- TiRuCu [I4mm]: GGA-PBEsol lowest optical phonon at the zone centre (negative if imaginary) 159.6 cm⁻¹
- Fr2AgIrF6 [Fm-3m]: r²SCAN electron density of states mass 1.7 m_e, effective density of conduction states at 300 K 5.4e+19 per cm³, distance to the next conduction band 1.34 eV, hole mass 42 m_e, distance to the next valence band 0.00 eV
- NdCo2Si2 [I4/mmm]: r²SCAN states at the Fermi level per eV per atom of its element (Nd 5d) 0.51, states at the Fermi level per eV per atom of its element (Co 3d) 0.63, states at the Fermi level per eV per atom of its element (Si 3p) 0.18
- Ba6IrCu [R-3]: r²SCAN electrons per atom (filled shells, Ba 5p) 6.0, band centre from the Fermi level (filled shells, Ba 5p) -14.33 eV, electrons per atom (filled shells, Ir 5d) 8.9, band centre from the Fermi level (filled shells, Ir 5d) -1.99 eV, electrons per atom (filled shells, Cu 3d) 9.9, band centre from the Fermi level (filled shells, Cu 3d) -2.79 eV
- LaSbTe [P4/nmm]: r²SCAN+rVV10 interband ε2 (3 eV) 10, interband ε2 (5 eV) 11
- (102)-oriented CoSb$_{2}$ surface [P2$_{1}$/c]: r²SCAN work function 4.62 eV
- Cs2HfCl6 [Fm-3m]: HISS volume 32.8 Å³/atom
- LaNOSr [Pmma]: r²SCAN field gradient Vzz (N) -1.26 ×10²¹ V/m², field gradient's asymmetry (N) 0.49, quadrupole coupling size (N) 0.622 MHz, highest NQR line (N) 0.543 MHz
- Na2PaU2Se6 [C2/m]: r²SCAN+rVV10 nearest neighbours (Pa–Se) 2.87 Å, nearest neighbours (U–Se) 2.93 Å, nearest neighbours (Na–Se) 3.01 Å
- Cl$_{3}$Cs$_{2}$Tl [Immm]: DFT-LDA volume 35.3 Å³/atom
- ScSnTi [P4/nmm]: r²SCAN electrons per atom (filled shells, Sn 5p) 3.4, band centre from the Fermi level (filled shells, Sn 5p) -2.55 eV
- HfOSc$_{2}$ [Cmmm]: SevenNet-0 (machine-learned potential) shear modulus (Hill average) 26.22 GPa, Young's modulus (Hill average) 73.71 GPa, Poisson's ratio (Hill average) 0.405, longitudinal speed of sound in a polycrystal 4.976 km/s, transverse speed of sound in a polycrystal 1.985 km/s, elastic Debye temperature 256.7 K
- Pd4Pt4Te [I4/mmm]: r²SCAN colour CIELAB (L*) 87, colour CIELAB (a*) 1, colour CIELAB (b*) 5, colour CIELAB (C*) 5
- Ag$_{6}$Br$_{5}$F [P3m1]: r²SCAN+rVV10 shifted to the HSE06 gap calculated onset above band gap 0.55 eV, onset of direct absorption at 10 per μm 3.95 eV, direct absorption at 589 nm 0.37 per μm, efficiency of an ideal solar cell 0.5 μm thick by direct absorption 16.0 %
- Si(110) covered by Zr$_{2}$Si, with Mg segregated at the interface: r²SCAN interface energy 0.68 J/m²
- ZnMn11O16 [C222]: r²SCAN+U bulk modulus 145 GPa
- F$_{8}$H$_{2}$PbRh [C2/m]: r²SCAN+rVV10 shifted to the HSE06 gap refractive index at long wavelengths 1.75, electronic permittivity 3.05, refractive index at 589 nm 1.62, birefringence at long wavelengths 0.218, birefringence at 589 nm 0.212, onset of direct absorption at 1 per μm 1.91 eV
- Au$_{2}$CaS$_{4}$Si [I222]: r²SCAN hole mass (harmonic mean over directions) 0.532 m_e, median energy of the optical transitions 6.035 eV
- NbRe$_{3}$Ta$_{4}$ [P4/mmm]: GGA-PBEsol resistivity at 300 K of a square wire 8 nm wide, with spin-orbit coupling 20.0 μΩ cm
- Pt(111) on Al2O3(01−12) (corundum structure): r²SCAN+rVV10 with HSE06 band edges electron barrier 4.66 eV
- Ba$_{2}$O$_{7}$Ta$_{2}$ [Cmcm]: r²SCAN depth of the self-trapped electron's level 0.88 eV, electron self-trapping energy 0.26 eV, depth of the level of an electron self-trapped on Ta 0.88 eV
- LaRhSi$_{2}$ [P2$_{1}$/m]: r²SCAN permittivity at 633 nm (ε1) 4.7, permittivity at 633 nm (ε2) 16
- InSb$_{3}$Zr$_{5}$ [P6$_{3}$/mcm]: r²SCAN resistivity times mean free path along worst axis 35.2 ×10⁻¹⁶ Ω m²
- O$_{12}$RuTl$_{2}$W$_{3}$ [C2/m]: r²SCAN volume 15.0 Å³/atom
- C$_{3}$NNb$_{6}$ [R3]: MACE-MPA-0 (machine-learned potential) (remark: without LO-TO splitting) highest zone-center phonon 572 cm-1
- C$_{14}$H$_{21}$NO$_{3}$Si [P$\bar{1}$]: r²SCAN+rVV10 shifted to the HSE06 gap refractive index at long wavelengths 1.70, electronic permittivity 2.88, refractive index at 589 nm 1.75, birefringence at long wavelengths 0.252, birefringence at 589 nm 0.313, Abbe number 18
- BaLaGe3 [I-42d]: r²SCAN shear modulus 26 GPa, Young's modulus 67 GPa
- CsGeTaS5 [P-1], +2.4% biaxial strain in the (001) plane: r²SCAN energy relative to the unstrained cell 3.455 meV/atom, mean in-plane stress, positive in tension 0.866 GPa
- Ti6PdSb [Pm-3], (110) surface, ending in half a plane of PdSb over 2 Ti: r²SCAN tensile surface stress averaged over directions 1.8 N/m
- Y3AlTiS7 [P63]: r²SCAN mean Bader charge (Y) 2.03 e, mean Bader charge (Al) 2.36 e, mean Bader charge (Ti) 1.45 e, mean Bader charge (S) -1.41 e
- Mn$_{2}$O$_{4}$Zn [I4$_{1}$/amd]: HSE largest atomic moment 3.30 μB, magnetisation 0.00 T, lead of parallel spins over the best other order -51 meV per magnetic atom
- F$_{6}$GePd [R$\bar{3}$], at T = 600 K: r²SCAN cubic forces at classical thermal displacements percent of harmonic 25, four phonon percent of heat carrying phonons scattering 26, tunnelling percent of conductivity 12